Calculations on AlIn2GaAsP3 (Cm) with DFT (LDA) yield a unit cell volume of 365.6 Å³, a number of atoms in the cell of 16 and a volume per atom of 22.85 Å³.
Calculations on LaCu2BiO2Se2 (P4mm) with DFT-r2SCAN yield a unit cell volume (8 atoms) of 142.1 Å³ and a volume per atom of 17.76 Å³.
Calculations on Na3LuI6 (R3) with WC yield a unit cell volume (hexagonal axes, 30 atoms) of 1133 Å³.
With DFT-PBE, we obtain for Fe2Co3Ni (P3m1) a unit cell volume (Z = 1) of 67.71 Å³.
With PET-OMAD-S+D3(BJ) (machine-learned potential), we obtain for MgBeCd4Se2Te4 (C2) a unit cell volume (24 atoms) of 682.8 Å³.
Calculations on Sr3Mo2Al3 (Cmcm) with DFT-r2SCAN yield a unit cell volume (Z = 20) of 4827 Å³.
Calculations on Y2TaCo2 (Immm) with BEEF-vdW yield a unit cell volume of 195.1 Å³, a number of atoms in the cell of 10 and a volume per atom of 19.51 Å³.
Calculations on PtCu6In (P-6m2) with PET-OMat-S (machine-learned potential) yield a unit cell volume (Z = 1) of 107.9 Å³ and a volume per atom of 13.49 Å³.
With rSCAN, we obtain for V3CuN (Pm-3m) a unit cell volume of 58.14 Å³, a number of formula units Z of 1 and a volume per atom of 11.63 Å³.
With DFT-r2SCAN, we obtain for Li2MnCl4 (I-4) a unit cell volume (Z = 2) of 329.1 Å³.
Calculations on BaSrCaTaO6 (Cm) with SevenNet-0 (machine-learned potential) yield a unit cell volume (Z = 2) of 306.8 Å³.
Calculations on PbAl2ZrO6 (P4/mmm) with DFT-PBEsol yield a unit cell volume of 101.4 Å³ and a number of atoms in the cell of 10.
Calculations on Al3B2As5 (R3m) with optB86b-vdW yield a unit cell volume (hexagonal axes) of 583.7 Å³ and a number of atoms in the cell of 30.
With DFT-r2SCAN, we obtain for Ca3Cu3Ga8 (Immm) a unit cell volume (Z = 2) of 498.1 Å³ and a volume per atom of 17.79 Å³.
With DFT-PBE, we obtain for Nb6C2N (P312) a unit cell volume of 126.7 Å³ and a number of atoms in the cell of 9.
Calculations on YFeCo3C (P6/mmm) with DFT-PBE yield a unit cell volume of 146.2 Å³ and a number of formula units Z of 2.